Calculated properties

GGA-PBEsol gives wurtzite ZnTe (space group P63mc) (uniaxially strained by +0.75% along [11-20]) a lowest optical phonon at the zone centre (negative if imaginary) of 42.18 cm⁻¹, a mean lattice thermal conductivity at 300 K of 17.26 W/(m K), a lattice thermal conductivity across the c axis at 300 K of 17.10 W/(m K), a lattice thermal conductivity along the c axis at 300 K of 17.59 W/(m K) and a mean lattice thermal conductivity at 300 K with a single isotope of each element of 17.89 W/(m K). In experiments on unstrained ZnTe (F-43m), the thermal conductivity is 0.18 W/(cm K) (300 K, lattice part). In experiments on unstrained ZnTe (cubic, F-43m), the thermal conductivity is 0.18 W/(cm K) (300 K).
PET-OMAD-S (machine-learned potential) gives Hf3NbN4 (space group I4/mmm) (remark: without LO-TO splitting) a highest zone-center phonon of 557 cm⁻¹.
r²SCAN gives La2PtP2 (space group P63/mmc) a colour CIELAB (L*) of 68, a colour CIELAB (a*) of -1, a colour CIELAB (b*) of 5 and a colour CIELAB (C*) of 6.
r²SCAN gives MnV4Se8 (space group F-43m) an isochoric specific heat at 298 K of 0.340 J/(g K).
r²SCAN gives LaNiRhP2 (space group P4/nmm) a volume of 16.4 Å³ per atom.
r²SCAN predicts that Ge2ON2 (space group Cmc21) has an electron density of states mass of 0.32 m_e, an effective density of conduction states at 300 K of 4.6e+18 per cm³, a distance to the next conduction band of 2.04 eV, a hole mass of 2.3 m_e, a hole density of states mass of 3.2 m_e and an effective density of valence states at 300 K of 1.5e+20 per cm³.
r²SCAN gives LaGdO2 (space group I41/amd) a density of 8.63 g/cm³, a cohesive energy of 6.39 eV/atom and a states at Fermi level of 0.454 per eV per atom.
MACE-MPA-0+D3(BJ) (machine-learned potential) gives Y2S2Se (space group C2) a volume of 26.3 Å³ per atom.
r²SCAN+rVV10 predicts that Ba4In2Se2S5 (space group P4/mbm) has a rms displacement at 298 K (Ba, c) of 0.108 Å, a rms displacement at 298 K (Ba, perpendicular to c) of 0.109 Å, a rms displacement at 298 K (In, c) of 0.088 Å, a rms displacement at 298 K (In, perpendicular to c) of 0.114 Å, a rms displacement at 298 K (Se, c) of 0.111 Å and a rms displacement at 298 K (Se, perpendicular to c) of 0.125 Å.
r²SCAN+rVV10 predicts that the 1L MoSSe (S side down)/yttrium(10-10) interface (remark: the sheet didn't stay whole) has a unrelaxed work of separation of 2.69 J/m², a spacing of 1.88 Å, a work function of the contact of 3.49 eV and a change of vacuum level on adding the sheet of 0.995 eV.
r²SCAN predicts that Mn2NbSi (space group Fm-3m) has a density of 7.72 g/cm³, an energy above competing phases of 223 meV/atom, a cohesive energy of 4.62 eV/atom and a states at Fermi level of 0.68 per eV per atom.
r²SCAN predicts that Ti8C3ON4 (space group R-3m) has an absorption of a small sphere in water (400 to 700 nm) of 24 μm²/μm³ and an absorption of a small sphere in water (700 to 1350 nm) of 7.0 μm²/μm³.
r²SCAN gives AlTi3N4 (space group Pm-3m) a superconducting temperature at other mu star (0.10) of 13 K and a superconducting temperature at other mu star (0.16) of 7.0 K.
r²SCAN predicts that SrPt3P (space group P4/nmm) has a states at Fermi level with spin-orbit coupling of 0.46 per eV per atom.
r²SCAN gives YAg3PdO4 (space group Cmce) a density of 7.37 g/cm³, an energy above competing phases of 70 meV/atom and a cohesive energy of 4.40 eV/atom.
r²SCAN+rVV10 predicts that Cs2HF (space group R-3m) has a hole mass (in the ab plane) of 8.2 m_e and a hole mass (along c) of 15 m_e.